Computed values

With r2SCAN meta-GGA, we obtain for tetragonal NiPt5Cu4 [P4/mmm, No. 123] a magnetic moment per formula unit of 1.72 μB.
With r2SCAN meta-GGA, we obtain for tetragonal MnRhZnSn [I-4m2, No. 119] (remark: the magnetic order is undecided) a magnetic moment per formula unit of 4.07 μB.
Calculations on monoclinic CsRuClO6 [C2, No. 5] with r2SCAN meta-GGA yield a magnetic moment per formula unit of 0.00 μB.
With HSEsol, we obtain for triclinic Na19Ag4InGe8Se28 [P-1, No. 2] a magnetic moment per formula unit of 0.00 μB.